Simulation summary

C13H18BrNO2 (P2_1) by r2SCAN+rVV10 → electron m* (∥ b) 6.8 m₀, effective mass mn* for electrons 5° away from the a axis 25 m₀
Fe3La2CaO9 (Pnma) by r2SCAN+U → electron m* (∥ b) 0.33 m₀, electron effective mass along the c axis 3.5 m₀
MnLi2S3 (C2/m) by r²SCAN → effective mass mn* for electrons 12° away from [101] 1.0 m₀, electron m* (∥ b) 1.3 m₀, effective mass mn* for electrons 10° away from [10−1] 2.2 m₀
NO3Br (P212121) by r2SCAN+rVV10 → electron effective mass along the c axis 0.24 m₀, electron m* (∥ b) 7.2 m₀, me* along a 11 m₀